DFT results

At the r2SCAN+rVV10 level, CuC₂O₂N₂H₁₀Cl₂ [P-1, #2] shows a unit cell volume (Z = 1) of 174.4 Å³.